Calculated properties

Measurements on BeTe (F-43m) find a band gap of 2.8 eV (zinc blende, 300 K, indirect, optical reflection). When zinc blende beryllium telluride (start: r²SCAN) is calculated with GW (G0W0 from r²SCAN), the calculated Eg is 3.23 eV.
We ran HSE06 on LiCu2PSe4 (I-42m) and found that its calculated minimum direct energy gap is 1.91 eV.
When W substituting for Cd in wurtzite CdSe (P63mc) (1 in 18) is calculated with r²SCAN+rVV10, the calculated occupied-unoccupied gap is 0.000 eV.
We ran r2SCAN on HfNiGa4 (Cmcm) and found that its resistivity × MFP, worst axis is 22.6 ×10⁻¹⁶ Ω m².